First-principles data

- tetragonal iron vanadate (FeVO4) (I41md, tetragonal): r2SCAN+U magnetic moment 0.00 μB/formula unit
- MnSiN2 (Pna21): PBE net magnetic moment 0.00 μB/formula unit